Calculated properties

DFT (r2SCAN) gives MnRhTe (space group #216) a single-crystal elastic constant C12 of 97.97 GPa, a single-crystal elastic constant C44 of 33.65 GPa, a maximum site-projected spin moment of 4.066 Bohr magnetons, a Poisson's ratio (Hill) of 0.382, an isotropic aggregate V_P of 4.318 km s⁻¹ and a polycrystalline shear wave velocity of 1.889 km s⁻¹.
BEEF-vdW gives HfCo2Au (space group #123) a single-crystal elastic constant C12 of 114.8 GPa, a single-crystal elastic constant C13 of 131.4 GPa, a single-crystal elastic constant C33 of 249.3 GPa, a single-crystal elastic constant C44 of 120.3 GPa, a maximum site-projected spin moment of 0.622 Bohr magnetons and a Poisson's ratio (Hill) of 0.267.